r2SCAN+rVV10 with HSE06 band edges predicts that a missing Te atom in Mg₂HgTe₃ (space group Cc, no. 9) (Wyck. 4a, frac. coords. 0.37 0.09 0.12, most defect-favoring growth limit) (remark: further charges may be stable) has a formation energy (E_F = E_g/2) of 1.92 eV.
r2SCAN+rVV10 with HSE06 band edges predicts that interstitial H in alpha-ZrI2 (space group P21/m) (in the growth that favours it most) has a formation energy (E_F = E_g/2) of 0.56 eV.
r2SCAN+rVV10 with HSE06 band edges predicts that Ti incorporated on the Ta sublattice in AgCu₂TaSe₄ (space group P-42m, no. 111) (optimal growth conditions for forming the defect) has a formation energy (E_F = E_g/2) of 0.08 eV.
r2SCAN with HSE06 band edges gives interstitial In in Bi₃In₅S₁₂ (space group C2/m, no. 12) (optimal growth conditions for forming the defect) (remark: further charges may be stable) a formation energy (E_F = E_g/2) of -0.15 eV.
r2SCAN with HSE06 band edges gives a H interstitial defect in pyrochlore Lu₂Sn₂O₇ (optimal growth conditions for forming the defect) a formation energy (E_F = E_g/2) of 0.78 eV.
r2SCAN+rVV10 with HSE06 band edges predicts that N incorporated on the Se sublattice in AlSiSe₃ (space group P-31m, no. 162) (optimal growth conditions for forming the defect) has a formation energy (E_F = E_g/2) of 2.61 eV.
r2SCAN with HSE06 band edges predicts that interstitial O in YSc₃O₆ (space group P2₁/m, no. 11) (optimal growth conditions for forming the defect) (remark: further charges may be stable) has a formation energy (E_F = E_g/2) of 2.74 eV.
r2SCAN with HSE06 band edges predicts that As incorporated on the P sublattice in Ag₂Cd₃P₁₀ (space group R3m, no. 160) (9b (0.18 0.82 0.24), allowed μ_i giving the lowest defect E_form) has a formation energy (E_F = E_g/2) of 0.09 eV.